Simulation summary

Crystal; Symmetry; System; Theory; Remark; Maximum zone-center phonon frequency (no LO-TO splitting) [cm⁻¹]
LaNiAl4Ge2; R-3m; +1% biaxial strain in the (0001) plane; GGA-PBEsol; without LO-TO splitting; 329